Simulation summary

1. tetragonal LaPdGe2Si in I4mm: OFR2 cell volume V 192.2 Å³, number of atoms in the cell 10
2. rhombohedral Co2AgAl4 in R3m: EAM (force field) (remark: doubtful: it relaxed to a cell whose proportions differ from the given one's by over 8%) cell volume V (hexagonal axes) 316.3 Å³, number of formula units Z 3, volume per atom 15.06 Å³